Computed values

formula & space group & theory & result \\
\hline
cubic Ag$_{3}$TiTe$_{4}$ & P$\bar{4}$3m, cubic & r2SCAN+rVV10 & energy above the convex hull 82 meV/atom; E$_{coh}$ 3.33 eV/atom; DOS(E$_{F}$) 1.02 per eV per atom; band value of the electronic specific heat coefficient 19.28 mJ/(mol K²); volumetric mass density 5.72 g/cc; formation enthalpy with spin-orbit coupling -0.274 eV/atom \\
Y2Mo2Ge2C & C2/m & r2SCAN & energy above the convex hull 0.0 meV/atom; E$_{coh}$ 5.62 eV/atom; DOS(E$_{F}$) 0.25 per eV per atom; band value of the electronic specific heat coefficient 4.06 mJ/(mol K²); volumetric mass density 6.91 g/cc \\
tetragonal Ni$_{12}$ZnSi$_{3}$ & P4/mmm, tetragonal & r2SCAN & energy above the convex hull 7 meV/atom; E$_{coh}$ 4.81 eV/atom; DOS(E$_{F}$) 0.57 per eV per atom; band value of the electronic specific heat coefficient 21.4 mJ/(mol K²); volumetric mass density 8.39 g/cc \\
monoclinic Sc$_{2}$Nb$_{2}$C$_{3}$ & C2/m, monoclinic & r2SCAN & energy above the convex hull 3 meV/atom; E$_{coh}$ 7.00 eV/atom; DOS(E$_{F}$) 0.33 per eV per atom; band value of the electronic specific heat coefficient 5.39 mJ/(mol K²); volumetric mass density 5.49 g/cc \\